formula & symmetry & system & theory & result \\
\hline
BaYAgTeSe2 & Cmcm & p-type carriers & HSE06 + spin-orbit coupling & maximum PF/τ at 300 K 4.2 ×10¹⁰ W/(m K² s); maximum PF/τ at 600 K 11 ×10¹⁰ W/(m K² s); maximum PF/τ at 900 K 19 ×10¹⁰ W/(m K² s) \\
Sc4RuCu2Al intermetallic & R-3m & - & r²SCAN & L* value 75; CIE a* 0.00; colour coordinate b* -2; CIELAB chroma C* 2 \\